crystal & symmetry & functional & result \\
\hline
MoPt & Pmma & PW91 & cell volume 61.67 Å³; number of atoms in the cell 4; volume per atom 15.42 Å³ \\
Ca3BPO3 & P63/mmc & r2SCAN+D4 & cell volume 260.1 Å³; number of formula units Z 2 \\
Zr$_{3}$N & P6$_{3}$22, hexagonal & HSE & unit cell volume (8 atoms) 145.1 Å³; volume per atom 18.13 Å³ \\
WTiP$_{2}$ & P-3m1, trigonal & HSE & volume of the unit cell 57.72 Å³; number of atoms in the cell 4; volume per atom 14.43 Å³ \\
NbWVSi6 & I4mm & GGA-PBE & unit-cell volume (18 atoms) 247.8 Å³; volume per atom 13.77 Å³ \\
Mn3Pt4Cu & Pmmm & r²SCAN & volume of the unit cell 115.2 Å³; number of formula units Z 1 \\
Ba2PbBrF5 & P4mm & r2SCAN+rVV10 & cell volume (9 atoms) 179.8 Å³; volume per atom 19.98 Å³ \\
ordered Hf$_{0.5}$Zr$_{0.5}$O$_{2}$ & I4$_{1}$/a, tetragonal & PET-MAD-S 1.6 (machine-learned potential) & conventional cell volume (24 atoms) 269.0 Å³ \\
double perovskite IrLaBa$_{2}$O$_{6}$ & R-3, rhombohedral & CHGNet 0.3.0 (machine-learned potential) & unit-cell volume (hexagonal axes) 485.3 Å³; number of formula units Z 3; volume per atom 16.18 Å³ \\
ReMoS$_{2}$Se$_{2}$ & Cm, monoclinic & PBE+D3(BJ) & unit cell volume 219.2 Å³; number of atoms in the cell 12 \\
Bi$_{4}$Pd$_{4}$Te$_{3}$Se & R3, rhombohedral & GGA-PBEsol & unit-cell volume (hexagonal axes) 861.1 Å³; number of atoms in the cell 36 \\
CeBaLiTe$_{3}$ & Cmcm, orthorhombic & r2SCAN+rVV10 & conventional cell volume (Z = 4) 813.8 Å³ \\